DFT results

crystal	symmetry	system	theory	result
Sn3SeTe2	Immm, orthorhombic	cell parameters taken from Pb3SeTe2	HSE	computed lowest direct band-gap energy E_dir 0.250 eV
Pb6S5	C2/m	-	r2SCAN+rVV10	volume per atom 27.2 Å³/atom